Computed values

Hf2CAs (space group R3m, rhombohedral) by mBEEF -> V/N 15.4 Å^3/atom